{"formula": "BaH2", "sg": "Pnma", "xc": "PET-OMat-S (machine-learned potential)", "unit-cell volume [Å³]": 225.3, "number of atoms in the cell": 12}